DFT results

r²SCAN with HSE06 band edges predicts that the Sm_Lu defect in cubic Ga5Lu3O12 (Ia-3d) (in the growth that favours it most) has a formation energy with Fermi level at valence band top (charge 0) of 0.11 eV.
HISS gives an orthorhombic ordered In0.8Ga0.2As0.4Sb0.6(100) slab (Imm2) (8.9 Å film) a calculated smallest direct gap of 1.392 eV.
r²SCAN+rVV10 gives Pt2RhS6 (C2/m) a resistivity times mean free path along worst axis of 102 ×10⁻¹⁶ Ω m².
r²SCAN gives monoclinic Rh2Sc3Si4 (C2/m) an electrons per atom (filled shells, Sc 3d) of 1.9, a band centre from the Fermi level (filled shells, Sc 3d) of -2.29 eV, an electrons per atom (filled shells, Rh 4d) of 8.4, a band centre from the Fermi level (filled shells, Rh 4d) of -3.49 eV, an electrons per atom (filled shells, Si 3p) of 3.0 and a band centre from the Fermi level (filled shells, Si 3p) of -3.69 eV.
r²SCAN+rVV10 gives orthorhombic BiSnIn2 (Pmmn) a field gradient Vzz (Sn) of -11.7 ×10²¹ V/m², a field gradient's asymmetry (Sn) of 0.34, a field gradient Vzz (Bi) of -23.7 ×10²¹ V/m², a field gradient's asymmetry (Bi) of 0.86, a quadrupole coupling size (Bi) of 242 MHz and a highest NQR line (Bi) of 37.9 MHz.
HSE predicts that Al on Ti's site next to interstitial H in anatase TiO2 (I41/amd) has a transition level above valence band (+1/0) of 0.66 eV and a transition level below conduction band (+1/0) of 2.99 eV.
r²SCAN predicts that tetragonal Ir6RhCr (P4/mmm) has a states at Fermi level with spin-orbit coupling of 0.78 per eV per atom and a cohesive energy with spin-orbit coupling of 6.01 eV/atom.
SCAN0 predicts that tetragonal BeLiNaGeSe4 (I-4) (+0.5% uniaxial strain along [001]) has a calculated smallest direct gap of 4.321 eV.
r²SCAN gives Sr2Pt3GeSi4 (P-4m2) a nearest neighbours (Pt–Si) of 2.44 Å, a nearest neighbours (Ge–Si) of 2.55 Å and a nearest neighbours (Sr–Si) of 3.27 Å.
r²SCAN predicts that tetragonal Al3PSb2 (I-4m2) (-3% biaxial strain in the (001) plane) has an energy relative to the unstrained cell of 16.04 meV/atom and a mean in-plane stress, positive in tension of -3.380 GPa.
HSE06 + spin-orbit coupling gives CB electrons in monoclinic AlLiCl4 (P2_1/c) a Seebeck coefficient at 900 K (doping 1e+18 per cm³) of -541 μV/K, a Seebeck coefficient at 900 K (doping 1e+19 per cm³) of -344 μV/K and a Seebeck coefficient at 900 K (doping 1e+20 per cm³) of -161 μV/K.
r²SCAN predicts that tetragonal ordered Ta1.5Nb0.5W (P4/mmm) has an elastic constant (C11) of 330 GPa, an elastic constant (C12) of 185 GPa, an elastic constant (C13) of 173 GPa, an elastic constant (C33) of 319 GPa, an elastic constant (C44) of 54.3 GPa and an elastic constant (C66) of 46.3 GPa.
HSE gives orthorhombic CdPrTlSe3 (Cmcm) a largest spin moment on one atom of 2.000 μB.
r²SCAN gives cubic WSnO4 a highest phonon frequency of 975 cm-1, a mean phonon frequency of 334 cm-1, a Debye temperature of the mean phonon frequency of 641 K, a widest phonon gap of 447 cm-1, a zero point energy of 62.2 meV/atom and an isochoric specific heat at 298 K of 0.318 J/(g K).
r²SCAN predicts that Remeika phase Sn13Co4Tb3 has an electrons per atom (filled shells, Tb 5d) of 2.3, a band centre from the Fermi level (filled shells, Tb 5d) of -2.90 eV, an electrons per atom (filled shells, Co 3d) of 8.1, a band centre from the Fermi level (filled shells, Co 3d) of -1.71 eV, an electrons per atom (filled shells, Sn 5s) of 1.5 and a band centre from the Fermi level (filled shells, Sn 5s) of -7.33 eV.
HSE06 + spin-orbit coupling gives CB electrons in cubic PtAs2 (Pa-3) a Seebeck coefficient at 300 K (doping 1e+18 per cm³) of -353 μV/K, a Seebeck coefficient at 300 K (doping 1e+19 per cm³) of -171 μV/K, a Seebeck coefficient at 300 K (doping 1e+20 per cm³) of -57 μV/K and a Seebeck coefficient at 300 K (doping 1e+21 per cm³) of -38 μV/K.